When Mg_Cu in P-copper(I) tetrathiomolybdate is calculated with r²SCAN+rVV10 with HSE06 band edges (remark: further charges may be stable), the zero-phonon line for hole capture in charge state 0 is 0.89 eV, the Franck-Condon shift d_FC for capture of a hole by a center of charge 0 is 0.09 eV, the PL peak position for radiative hole capture by the 0 charge state is 0.80 eV and the emission linewidth at 300 K for hole capture by the 0 charge state is 0.16 eV. When N_O in orthorhombic CsNaTiO3 in Cmcm (on the 8e position, fractional coordinates 0.29, 0, 0) is calculated with r²SCAN with HSE06 band edges, the zero-phonon line energy E_ZPL for capture of an electron by the defect with charge 0 is 2.94 eV, the relaxation energy for electron capture in charge state 0 is 1.02 eV, the ⟨ħω⟩ (e⁻ capture, initial q = 0) is 63 meV, the Huang–Rhys factor S (lower bound, electron capture, q = 0) is 16.2, the classical barrier for electron capture by multiphonon emission at a center of charge 0 is 0.89 eV and the photoluminescence peak energy for radiative recombination of a conduction-band electron with the defect in charge state 0 is 1.91 eV. When N on S's site in 1T-PtS2 in P-3m1 is calculated with r²SCAN+rVV10 with HSE06 band edges, the zero-phonon line for hole capture in charge state -1 is 0.81 eV, the Franck-Condon shift d_FC for capture of a hole by a center of charge -1 is 0.22 eV, the ⟨ħω⟩ (h⁺ capture, initial q = -1) is 47 meV, the lower bound on the HR factor for hole capture at charge -1 is 4.8, the classical nonradiative hole-trapping barrier (defect charge -1 before capture) is 0.38 eV and the PL peak position for radiative hole capture by the -1 charge state is 0.59 eV. We ran r²SCAN with HSE06 band edges on Cr_Mg in cubic MgZn3Se4 in P-43m and found that its zero-phonon line energy E_ZPL for capture of an electron by the defect with charge +1 is 1.68 eV, its relaxation energy for electron capture in charge state +1 is 0.31 eV, its ⟨ħω⟩ (e⁻ capture, initial q = +1) is 23 meV, its Huang–Rhys factor S (lower bound, electron capture, q = +1) is 13.7, its classical barrier for electron capture by multiphonon emission at a center of charge +1 is 1.53 eV and its photoluminescence peak energy for radiative recombination of a conduction-band electron with the defect in charge state +1 is 1.37 eV.